Simulation summary

Formula  Space group  Functional  low-frequency dielectric constant  experimental value
Ag₂ZnSiO₄  I4̄, tetragonal  r2SCAN  10  -
zinc-blende GeSi  F4̄3m, cubic  r2SCAN  13  -
aluminium nitride (AlN)  -  PBEsol  9  static permittivity = 9 (wurtzite, at 1 MHz)
lutetium sesquioxide (Lu₂O₃)  R3̄c, rhombohedral  r2SCAN  14  Lu2O3 (Ia-3): static permittivity = 12.9 (polycrystal, 298 K)
BaW2O6  C2/m  r²SCAN+U and HSE06  14  -
Cu₂CdSiTeS₃  Cm, monoclinic  r2SCAN  11  -
LiSrB3S6  Cc  r2SCAN  7  -
Ni3O4  Cmmm  PBEsol+U  10  -